DFT results

terbium rhodium oxide (TbRhO3) [Pnma, No. 62]; r2SCAN (remark: 4f levels left out); energy above the hull (EAH) 0.0 meV/atom; density 8.97 g/cm^3